DFT results

| Compound | Symmetry | Functional | Conventional cell volume [Å³] | Number of formula units Z |
|---|---|---|---|---|
| Co4Fe5 | #139 | r2SCAN | 205.4 | 2 |